First-principles data

Within r²SCAN+rVV10, CsAgZrS3 in P21/m is found to have a valence-band separation Ev1 − Ev2 of 0.35 eV. BaZr(BO3)2 in R-3 was studied in r²SCAN, where its valence-band separation Ev1 − Ev2 equals 0.03 eV. the strontium titanium vanadium oxide SrTiV2O8 in #12 was studied in r²SCAN, where its valence-band separation Ev1 − Ev2 equals 0.11 eV. Within r²SCAN+rVV10, FrGeAt3 in R3m is found to have a valence-band separation Ev1 − Ev2 of 0.84 eV.